First-principles data

CrB-type NbB in Cmcm, orthorhombic / HSE / lowest optical phonon at the zone centre (negative if imaginary): 217.1 cm⁻¹
MgZn2SSe2 in Cmc21 / GGA-PBEsol / static permittivity: 8.8